r2SCAN run on ScZn11 (I4_1/amd, no. 141) finished: volume of the unit cell (48 atoms) = 713.8 Å³, volume per atom = 14.87 Å³
r2SCAN run on Y5SnGe2 (I4/mcm) finished: volume of the conventional unit cell (Z = 4) = 846.7 Å³
HSEsol run on AgAlSeS (Cc) finished: unit cell volume (16 atoms) = 356.2 Å³
r²SCAN+D3(BJ) run on NaGe2 (P-3m1, no. 164) finished: volume of the conventional unit cell = 68.37 Å³, number of formula units Z = 1
PBE run on YTiCoNi (Pmc2_1, no. 26) finished: cell volume (Z = 2) = 134.7 Å³, volume per atom = 16.84 Å³
r²SCAN+rVV10 run on KNa2Bi (Fm-3m, no. 225) finished: volume of the unit cell = 476.5 Å³, number of formula units Z = 4
PBE run on SnSi5C6 (P3m1, no. 156) finished: volume of the unit cell (Z = 1) = 137.0 Å³
r²SCAN+D3(BJ) run on Hg4OTe3 (P3m1, no. 156) finished: volume of the conventional unit cell (8 atoms) = 241.5 Å³
r2SCAN run on MgAg2ZnGa (P3m1) finished: volume of the unit cell = 91.55 Å³, number of atoms in the cell = 5
PBE run on SrSnO2 (R3m) finished: volume of the conventional unit cell (hexagonal axes) = 232.1 Å³, number of formula units Z = 3
PET-MAD-S 1.6 (machine-learned potential) run on Lu2C3N6 (C2/m, no. 12) finished: volume of the conventional unit cell (22 atoms) = 267.1 Å³, volume per atom = 12.14 Å³
LDA run on Sb2Te3Se2 (Cm) finished: volume of the unit cell (Z = 2) = 414.4 Å³
SevenNet-l3i5 (machine-learned potential) run on SiGe15 (P3m1, no. 156) finished: volume of the unit cell = 377.4 Å³, number of formula units Z = 1, volume per atom = 23.58 Å³
r2SCAN run on double perovskite Ca2MgIrO6 finished: conventional cell volume = 228.6 Å³, number of formula units Z = 2
LDA run on In5GaP6 (P-4m2, no. 115) finished: unit cell volume (12 atoms) = 287.9 Å³, volume per atom = 23.99 Å³
PBE run on In4TeS3 (Pm) finished: volume of the conventional unit cell = 229.2 Å³, number of atoms in the cell = 8